* NiCo2CuAl2 (P-4m2, tetragonal): PBEsol (remark: another spin order may be lower) magnetic moment 2.99 μB per formula unit
* CaCrP2O7 (P-1, triclinic): r2SCAN+U magnetic moment 4.00 μB per formula unit
* Rb2PdUO5 (P4/mmm, tetragonal): r2SCAN+rVV10 magnetic moment 0.00 μB per formula unit
* LuCu2ScS4 (P3m1, trigonal): r2SCAN magnetic moment 0.00 μB per formula unit
* MgAl2GeN4 (Pc, monoclinic): r2SCAN magnetic moment 0.00 μB per formula unit
* FePtSe (P-3m1, trigonal): LDA (VWN) (remark: another spin order may be lower) magnetic moment 2.39 μB per formula unit
* Y8Ge5S (I-4): r2SCAN magnetic moment 1.95 μB per formula unit
* LaCe3N4 (Cmmm, orthorhombic): r2SCAN magnetic moment 1.96 μB per formula unit
* LaCuTeSe (P21/c): PBE magnetic moment 0.00 μB per formula unit
* CdAl2SiN4 (Cmc21, orthorhombic): HSE06 magnetic moment 0.00 μB per formula unit
* CaZr8Mo4Sn3B20 (R-3m, rhombohedral): r2SCAN magnetic moment 0.00 μB per formula unit
* discandium carbide (Sc2C) (P-3m1, trigonal): PBE magnetic moment 0.00 μB per formula unit
* Mn2SbPSe6 (R3): LDA (remark: another spin order may be lower) magnetic moment 7.91 μB per formula unit
* YAlTeO6 (P-31c): r2SCAN+rVV10 magnetic moment 0.00 μB per formula unit
* Ti2Cr6C4AsP3 (Cm, monoclinic): HSE12s (remark: another spin order may be lower) magnetic moment 15.67 μB per formula unit
* Ti6C2O (P42/mnm, tetragonal): r2SCAN magnetic moment 0.00 μB per formula unit
* Be3MnN4 (Pmn21): PBE magnetic moment 1.00 μB per formula unit
* Cs7(CN)I6 (R3, rhombohedral): r2SCAN magnetic moment 0.00 μB per formula unit
* Co3Ni13 (Amm2, orthorhombic): r2SCAN magnetic moment 15.11 μB per formula unit
* Cu2GeSeS2 (Cmc21, orthorhombic): r2SCAN magnetic moment 0.00 μB per formula unit
* AgCoF4 (Cmmm, orthorhombic): HSE06 (remark: not the ground state) magnetic moment 4.00 μB per formula unit
* manganocolumbite (manganese niobate): r2SCAN+U magnetic moment 0.00 μB per formula unit
* MoAlSi (P3212, trigonal): r2SCAN magnetic moment 0.00 μB per formula unit
* Ti3ReS7Te (P3m1): r2SCAN+rVV10 (remark: another spin order may be lower) magnetic moment 0.90 μB per formula unit
* MnIn2O4 (Fd-3m, cubic): r2SCAN+U magnetic moment 0.00 μB per formula unit
* MnZn2Al6 (P-62c, hexagonal): HSE06 (remark: another spin order may be lower) magnetic moment 3.18 μB per formula unit
* BaNiN (Pnma, orthorhombic): r2SCAN magnetic moment 0.00 μB per formula unit
* LaPt3Al2 (P6/mmm, hexagonal): r2SCAN magnetic moment 0.00 μB per formula unit
* Be3Mn4Ge3O12Se (P-43n): r2SCAN+U magnetic moment 0.00 μB per formula unit
* LuScTi4Co6 (I4/mmm, tetragonal): LDA magnetic moment 0.00 μB per formula unit
* Mn3Al (Fm-3m, cubic): MS2 (remark: not the ground state) magnetic moment 4.0 μB per formula unit
* MnRu3Ga4 (P4/mmm): r2SCAN (remark: another spin order may be lower) magnetic moment 2.89 μB per formula unit